DFT results

crystal; symmetry; case; theory; κ_L ∥ a (within one 100 nm grain) [W m⁻¹ K⁻¹]; intragrain lattice thermal conductivity along b for a grain size of 100 nm [W m⁻¹ K⁻¹]; lattice thermal conductivity κ_L of an individual 100 nm crystallite along the c axis [W m⁻¹ K⁻¹]
NaAlP2S6; Fdd2, #43; 300 K; r²SCAN; 0.92; 1.5; 1.7
Ni3PtO2(BO3)2; C2/m, #12; 300 K; r²SCAN+U; 5.0; 20; 10
BaGd2PtO5; P4/mbm; at 600 K; r²SCAN; 1.5; 1.5; 2.0
YInSeS; R3m, #160; 300 K; r²SCAN+rVV10; 0.88; 0.88; 0.38
FeB2O4; P-1, #2; 300 K; r²SCAN+U; 13; 7.3; 7.1
CuSeO3; P21/c; at 600 K; r²SCAN+rVV10; 1.8; 2.2; 2.8
Mg8Mn3O11; R-3m, #166; 300 K; r²SCAN+U; 12; 12; 4.4
Ba4HfS6; R-3c, #167; 300 K; r²SCAN+rVV10; 1.1; 1.1; 1.5
ScIn2AlO6; R3, #146; 300 K; r²SCAN; 5.5; 5.5; 5.8
Ba3UVS6; R-3c, #167; 600 K; r²SCAN+rVV10; 0.72; 0.72; 1.0
CuIrSiS4; Imma, #74; 300 K; r²SCAN; 7.2; 7.7; 5.9
BiCrGeO6; P42nm, #102; 300 K; r²SCAN+U; 8.7; 8.7; 7.9
NiAlS2; I212121, #24; 300 K; r²SCAN; 2.4; 2.2; 2.2
Ba2CdBr6; P21/c, #14; 300 K; r²SCAN+rVV10; 0.49; 0.56; 0.52
BaLaGaO4; P212121, #19; 600 K; r²SCAN; 1.2; 1.2; 1.2
BaLu2S4; Pnma, #62; 300 K; r²SCAN; 1.7; 3.5; 1.8
La3TaO7; P-1, #2; 600 K; r²SCAN; 1.7; 1.6; 2.4
CaLaNS; R3m, #160; 300 K; r²SCAN; 4.1; 4.1; 2.7
MgMn2SnO6; R3, #146; 300 K; r²SCAN+U; 5.1; 5.1; 3.7
ZnGaON; Pmc21; at 600 K; r²SCAN; 10; 7.7; 8.4
Mg6ZnVO8; P4/mmm, #123; 300 K; r²SCAN+U; 12; 12; 7.5
ilmenite CoTiO3; -; 300 K; r²SCAN+U; 6.3; 6.3; 5.8
Ba2Cu(PO4)2; C2/m; at 300 K; r²SCAN; 2.0; 2.7; 1.9
Pd3V2S8; P-3m1, #164; 600 K; r²SCAN+rVV10; 1.1; 1.1; 0.72